- indium metal [R3̄m]: RPA@r²SCAN (remark: doubtful: it includes the strain energy of another functional's geometry) energy relative to the I4/mmm structure 9.16 meV/atom